First-principles data

- Zr5CdPb3 (space group P63/mcm), +0.5% biaxial strain in the (0001) plane: r²SCAN mean density of states in a window of roughly ±0.4 eV centred on EF 0.729 states/eV per atom, strain energy 0.745 meV atom⁻¹, mean biaxial stress (tension positive) 1.174 GPa
- La5Ir2AuIn2 (space group P4/mbm): r²SCAN calculated band gap Eg 0.00 eV
- As5Ga3Sb2 (space group No. 44): SG4 cell volume per atom 26.2 Å^3/atom
- Mg3NpO6 (space group R-3): r²SCAN E_form -2.97 eV per atom
- Pt2TiS6 (space group C2/m): r²SCAN+rVV10 shifted to the HSE06 gap calculated blueshift of the absorption onset from the bandgap 0.26 eV, direct optical absorption onset E_onset at 10 μm⁻¹ 1.74 eV, ideal solar cell efficiency for a 0.5 μm thick absorber with direct absorption only 26.9 %
- In2O5Zn2 (space group No. 8): r²SCAN E_form -1.66 eV per atom
- TbYV2O8 (space group I-4m2): r²SCAN dNN(V–O) 1.71 angstrom, dNN(Tb–O) 2.31 angstrom, dNN(Y–O) 2.31 angstrom
- Ba3In2Te4 (space group No. 164): HSE calculated minimum direct energy gap 1.77 eV, calculated band gap in the presence of spin-orbit coupling 1.24 eV
- Na2AgSnBr5 (space group Cmc21): r²SCAN+rVV10 calculated band gap Eg 2.48 eV
- KLiSO4 (space group P63): HSE calculated band gap Eg 7.28 eV
- CdS(110) (F-43m)/Ge(110) (Fd-3m): HSE (remark: this method missed its lab check) Ec(CdS) - Ec(Ge) -0.50 eV; vs expt.: the interface of Ge with CdS: conduction band offset 0 eV (in size, amorphous Ge on cleaved CdS, photoemission)
- Cu2HgSiS4 (space group Pmn21): HSE06 + SOC intrinsic σ/τ at 900 K 0.00024 ×10¹⁸ per Ω m s